First-principles data

PBEsol predicts that CSi7 (space group No. 8) has a lowest optical phonon frequency at Γ (imaginary shown as negative) of 108.8 cm-1.
r²SCAN gives PdPt6Sn (space group No. 123) a bulk elastic modulus of 236 GPa.